N_{Se} in monoclinic In₆Se₇ [No. 11] (lattice site 2e (0.16, 0.25, 0.49), growth environment where the defect forms most readily) was studied in r2SCAN+rVV10 with HSE06 band edges, where its E_form at the VBM (q = +1) equals 2.82 eV, its E_form at the VBM (q = 0) equals 2.76 eV and its E_form at the VBM (q = -1) equals 2.77 eV.
N on S's site in Ag4HgGe2S7 [Cc] (site 4a at 0.24 0.17 0.86, in the growth that favours it most) was studied in r2SCAN with HSE06 band edges, where its E_form at the VBM (q = 0) equals 3.05 eV and its E_form at the VBM (q = -1) equals 3.14 eV.